crystal  symmetry  functional  mean atomic volume [Å^3/atom]
Ba12Ru3O17  Immm  r2SCAN meta-GGA  18.1
Cu4SiGeS6  Cm  DFT (PBEsol)  17.5